Simulation summary

formula  symmetry  functional  remark  lattice thermal conductivity along the least conductive direction at 300 K (r2SCAN+U) [W/m·K]
Fe$_{2}$TiO$_{5}$  Cmcm  Boltzmann equation in r²SCAN+U  without scattering by spins  8.12